## Cd₄TeSe₃ in P4̄3m, no. 215
r²SCAN+rVV10 and r²SCAN results
remark: signs depend on the cell's orientation
piezoelectric strain coefficient (d14): -8.6 pC/N

## Be₂BrCl₃ in Cm, no. 8
r²SCAN+rVV10 results
electrons per atom (filled shells, Br 4p): 5.2
band centre from the valence band top (filled shells, Br 4p): -1.15 eV
electrons per atom (filled shells, Cl 3p): 5.3
band centre from the valence band top (filled shells, Cl 3p): -2.16 eV